First-principles data

Formula, Symmetry, System, Method, Remark, Result
CdICl, "Pna21, No. 33", -, DFT (r2SCAN), -, heat of formation -0.99 eV atom⁻¹
BiGd4O4Br, "P42/mmc, No. 131", -, r²SCAN+rVV10, -, site magnetic moment (max.) 6.84 μ_B; magnetization 0.00 T; abs((N_↑ − N_↓)/(N_↑ + N_↓)) at EF 0.0 %; E(lowest non-FM order) − E(FM) -5.9 meV per magnetic atom
Ba2NbSbO6, R3, -, DFT (r2SCAN), -, ρ 5.92 g/cm^3; signed distance to the hull of all other phases (positive above) 104 meV atom⁻¹; cohesive energy 5.69 eV atom⁻¹
PdBaH2, "P4/mbm, No. 127", -, DFT (r2SCAN), -, "ω_max(Γ) without LO-TO splitting 1496 cm⁻¹; lowest optic-mode frequency ω_opt,min -25 cm⁻¹"
Ba4Sb2B2Se9, "P2/m, No. 10", -, r²SCAN+rVV10, -, ρ 5.06 g/cm^3; cohesive energy 4.26 eV atom⁻¹
Ga2In4Se5S, "Cm, No. 8", "sheet, 1 layer", DFT (LDA), doubtful, surface EA 4.58 eV
MnCs2I4, "P21/m, No. 11", -, DFT-PBE, -, heat of formation -1.13 eV atom⁻¹
CePtAl4Ge2, R-3m, -, DFT (r2SCAN), -, heat of formation -0.75 eV atom⁻¹
ThPo, "P63/mmc, No. 194", -, r²SCAN+rVV10, -, heat of formation -0.79 eV atom⁻¹
CrCo5NaS7, "P3m1, No. 156", -, DFT (r2SCAN), -, magnetic moment 0.00 Bohr magnetons per atom
Rh5MnSc2B2, "P4/mbm, No. 127", -, DFT-PBE, -, calculated E_gap 0.00 eV
LiBa4Cu3O6, Im-3m, -, DFT (r2SCAN), -, V/N 17.9 Å^3/atom
LuV2B6, P6/mmm, -, DFT (r2SCAN), -, ρ 7.23 g/cm^3; cohesive energy 6.43 eV atom⁻¹; density of states at the Fermi level 0.26 per eV per atom
LuAlO3, "P3m1, No. 156", -, DFT-PBEsol, doubtful, c-axis length 6.273 Å; mean bond length between the Al site and its 7 nearest neighbours 2.329 Å
CoRuSi, "F-43m, No. 216", -, DFT (r2SCAN), -, magnetic moment 0.77 Bohr magnetons per atom
ScHgCsI6, "R3, No. 146", -, r²SCAN+rVV10, -, calculated E_gap 1.74 eV